With r²SCAN, from the elastic constants, we obtain for LaRh2P2 (lanthanum rhodium phosphide) (P4/nmm) a polycrystalline longitudinal sound velocity of 5.72 km s⁻¹, a vt (polycrystal) of 3.05 km s⁻¹ and a ΘD (elastic) of 394 K.